Simulation summary

Sr6GaN5 in No. 193, N 1s core level, reference: TiN, in space group 225; r2SCAN; core-level binding energy referenced to the VBM 394.64 eV; core-level binding energy shift -2.53 eV; initial-state shift -2.79 eV; relaxation contribution to the binding energy shift 0.26 eV
karrooite (MgTi2O5) in No. 63, Mg 2p3/2 core level; HSE06; core-level binding energy referenced to the VBM 46.41 eV
Cu4FeGe2S7 in C2, Cu 2p3/2 core level; HSE06; core-level binding energy referenced to the VBM 929.53 eV
Bi2(SeO3)2(SeO4) in No. 15, Bi 4f7/2 core level; HSE06; core-level binding energy referenced to the VBM 155.57 eV